Computed values

Q: What does PBEsol give for a gallium-on-silicon substitution (Ga$_\text{Si}$) (site 2 of 3) in VSiC$_2$ (P3m1, trigonal) (1/12 substitution)?
A: The substitutional energy is 1.34 eV.

Task: estimate the r²SCAN+U result for Mg$_{14}$MnVO$_{16}$ (P4/mmm, tetragonal).
Answer: abs(C$_Q$) for V 0.801 MHz and highest V NQR frequency 0.172 MHz